First-principles data

Task: estimate the r²SCAN result for Ni2In-type Cu2In (remark: has imaginary modes).
Answer: lowest phonon frequency ω_min (imaginary shown as negative) -44 1/cm and phonon cut-off frequency ν_max 223 1/cm